DFT results

| Compound | Space group | Method | Result |
|---|---|---|---|
| BaInIr | No. 12 | DFT (r2SCAN) | partial DOS of Ba 5d states at EF per eV and Ba atom 0.26; partial DOS of Ir 5d states at EF per eV and Ir atom 0.75; partial DOS of In 5s states at EF per eV and In atom 0.020; partial DOS of In 5p states at EF per eV and In atom 0.56 |
| Ba4GaZn | No. 123 | r2SCAN+rVV10 | partial DOS of Ba 5d states at EF per eV and Ba atom 0.59; partial DOS of Zn 3d states at EF per eV and Zn atom 0.006; partial DOS of Ga 4s states at EF per eV and Ga atom 0.035; partial DOS of Ga 4p states at EF per eV and Ga atom 0.64 |
| FeHf6Si2 | No. 189 | DFT (r2SCAN) | partial DOS of Hf 5d states at EF per eV and Hf atom 0.83; partial DOS of Fe 3d states at EF per eV and Fe atom 0.89; partial DOS of Si 3p states at EF per eV and Si atom 0.17 |
| AlAu2Bi | No. 166 | DFT (r2SCAN) | partial DOS of Au 5d states at EF per eV and Au atom 0.075; partial DOS of Al 3p states at EF per eV and Al atom 0.34; partial DOS of Bi 6s states at EF per eV and Bi atom 0.023; partial DOS of Bi 6p states at EF per eV and Bi atom 0.56 |
| Co3Ga2Mn3 | No. 47 | DFT (r2SCAN) | partial DOS of Mn 3d states at EF per eV and Mn atom 0.58; partial DOS of Co 3d states at EF per eV and Co atom 0.49; partial DOS of Ga 4s states at EF per eV and Ga atom 0.018; partial DOS of Ga 4p states at EF per eV and Ga atom 0.29 |
| Ca2IrCdN | P4/mmm | DFT (r2SCAN) | partial DOS of Ca 3d states at EF per eV and Ca atom 0.24; partial DOS of Ir 5d states at EF per eV and Ir atom 0.20; partial DOS of Cd 4d states at EF per eV and Cd atom 0.003; partial DOS of N 2p states at EF per eV and N atom 0.11 |
| CuPd4Sb | No. 12 | DFT (r2SCAN) | partial DOS of Pd 4d states at EF per eV and Pd atom 0.29; partial DOS of Cu 3d states at EF per eV and Cu atom 0.14; partial DOS of Sb 5s states at EF per eV and Sb atom 0.096; partial DOS of Sb 5p states at EF per eV and Sb atom 0.43 |
| Zr2Ta3Fe | R-3m | DFT (r2SCAN) | partial DOS of Zr 4d states at EF per eV and Zr atom 0.54; partial DOS of Ta 5d states at EF per eV and Ta atom 0.79; partial DOS of Fe 3d states at EF per eV and Fe atom 0.24 |
| CaEu2NbO6 | No. 14 | DFT (r2SCAN) | partial DOS of Ca 3d states at EF per eV and Ca atom 0.011; partial DOS of Eu 5d states at EF per eV and Eu atom 0.019; partial DOS of Eu 4f states at EF per eV and Eu atom 4.96; partial DOS of Nb 4d states at EF per eV and Nb atom 0.031; partial DOS of O 2p states at EF per eV and O atom 0.051 |
| Zr3Mn2Au | P4/mmm | DFT (r2SCAN) | partial DOS of Zr 4d states at EF per eV and Zr atom 0.80; partial DOS of Mn 3d states at EF per eV and Mn atom 0.45; partial DOS of Au 5d states at EF per eV and Au atom 0.078 |
| Sr3Pt2Sn3 | Cmcm | DFT (r2SCAN) | partial DOS of Sr 4d states at EF per eV and Sr atom 0.49; partial DOS of Pt 5d states at EF per eV and Pt atom 0.35; partial DOS of Sn 5s states at EF per eV and Sn atom 0.043; partial DOS of Sn 5p states at EF per eV and Sn atom 0.73 |
| Sc3Ni4 | R-3 | DFT (r2SCAN) | partial DOS of Sc 3d states at EF per eV and Sc atom 0.46; partial DOS of Ni 3d states at EF per eV and Ni atom 0.27 |
| In4La2PtRh | No. 38 | DFT (r2SCAN) | partial DOS of La 5d states at EF per eV and La atom 0.83; partial DOS of La 4f states at EF per eV and La atom 0.076; partial DOS of Rh 4d states at EF per eV and Rh atom 0.30; partial DOS of Pt 5d states at EF per eV and Pt atom 0.14; partial DOS of In 5s states at EF per eV and In atom 0.061; partial DOS of In 5p states at EF per eV and In atom 0.39 |
| Ag2AuBa2 | No. 12 | DFT (r2SCAN) | partial DOS of Ba 5d states at EF per eV and Ba atom 0.88; partial DOS of Ag 4d states at EF per eV and Ag atom 0.028; partial DOS of Au 5d states at EF per eV and Au atom 0.045 |
| NiPdPtZn | I-4m2 | DFT (r2SCAN) | partial DOS of Ni 3d states at EF per eV and Ni atom 1.59; partial DOS of Pd 4d states at EF per eV and Pd atom 0.40; partial DOS of Pt 5d states at EF per eV and Pt atom 0.49; partial DOS of Zn 3d states at EF per eV and Zn atom 0.011 |
| AuGeOSc4 | No. 63 | DFT (r2SCAN) | partial DOS of Sc 3d states at EF per eV and Sc atom 0.72; partial DOS of Au 5d states at EF per eV and Au atom 0.051; partial DOS of Ge 4s states at EF per eV and Ge atom 0.002; partial DOS of Ge 4p states at EF per eV and Ge atom 0.081; partial DOS of O 2p states at EF per eV and O atom 0.011 |
| MgTaCo2 | Fm-3m | DFT (r2SCAN) | partial DOS of Ta 5d states at EF per eV and Ta atom 0.34; partial DOS of Co 3d states at EF per eV and Co atom 0.23 |
| ordered Ba0.5Sr0.5Sn3 | No. 166 | DFT (r2SCAN) | partial DOS of Ba 5d states at EF per eV and Ba atom 0.31; partial DOS of Sr 4d states at EF per eV and Sr atom 0.45; partial DOS of Sn 5s states at EF per eV and Sn atom 0.057; partial DOS of Sn 5p states at EF per eV and Sn atom 0.41 |
| Ba2SnBiAs | P21/m | r2SCAN+rVV10 | partial DOS of As 4p states at EF per eV and As atom 0.071 |
| La3Pd2Ru | No. 65 | DFT (r2SCAN) | partial DOS of La 5d states at EF per eV and La atom 0.55; partial DOS of La 4f states at EF per eV and La atom 0.068; partial DOS of Ru 4d states at EF per eV and Ru atom 0.66; partial DOS of Pd 4d states at EF per eV and Pd atom 0.15 |
| Nb5Ta2V | No. 139 | DFT (r2SCAN) | partial DOS of Ta 5d states at EF per eV and Ta atom 1.09; partial DOS of Nb 4d states at EF per eV and Nb atom 1.03; partial DOS of V 3d states at EF per eV and V atom 1.14 |
| Au2BaSbSe4 | No. 23 | r2SCAN+rVV10 | partial DOS of Ba 5d states at EF per eV and Ba atom 0.095; partial DOS of Au 5d states at EF per eV and Au atom 0.087; partial DOS of Sb 5s states at EF per eV and Sb atom 0.42; partial DOS of Sb 5p states at EF per eV and Sb atom 0.023; partial DOS of Se 4p states at EF per eV and Se atom 0.42 |
| AgAl6 | No. 2 | DFT (r2SCAN) | partial DOS of Ag 4d states at EF per eV and Ag atom 0.092; partial DOS of Al 3p states at EF per eV and Al atom 0.25 |
| Sn5Te6 | R-3m | r2SCAN+rVV10 | partial DOS of Sn 5s states at EF per eV and Sn atom 0.22; partial DOS of Sn 5p states at EF per eV and Sn atom 0.12; partial DOS of Te 5s states at EF per eV and Te atom 0.013; partial DOS of Te 5p states at EF per eV and Te atom 0.46 |